Calculated properties

LiMnNp2O8 in Cmmm | r2SCAN+U | average Bader charge of Li: 0.92 e | average Bader charge of Mn: 1.90 e | average Bader charge of Np: 2.86 e | average Bader charge of O: -1.07 e
monoclinic NaUBr4 in C2/m | r2SCAN+rVV10 | average Bader charge of Na: 0.88 e | average Bader charge of U: 1.99 e | average Bader charge of Br: -0.72 e
Y2ScPt2In3 in Amm2 | r2SCAN | average Bader charge of Y: 1.68 e | average Bader charge of Sc: 1.61 e | average Bader charge of Pt: -1.83 e | average Bader charge of In: -0.44 e
monoclinic KFePuS3 in P2_1/m | r2SCAN+rVV10 | average Bader charge of K: 0.83 e | average Bader charge of Fe: 0.90 e | average Bader charge of Pu: 1.82 e | average Bader charge of S: -1.18 e
trigonal ZnMn3Nb2O9 in P3c1 | r2SCAN+U | average Bader charge of Zn: 1.37 e | average Bader charge of Mn: 1.57 e | average Bader charge of Nb: 2.81 e | average Bader charge of O: -1.30 e
monoclinic SrZn11Al in C2/m | r2SCAN | average Bader charge of Sr: 1.28 e | average Bader charge of Zn: -0.19 e | average Bader charge of Al: 0.83 e
triclinic ErWO4Br in P-1 | r2SCAN | average Bader charge of Er: 2.26 e | average Bader charge of W: 3.01 e | average Bader charge of O: -1.14 e | average Bader charge of Br: -0.71 e
Ru3PtAl4 in Pmmm | r2SCAN | average Bader charge of Ru: -2.09 e | average Bader charge of Pt: -2.14 e | average Bader charge of Al: 2.10 e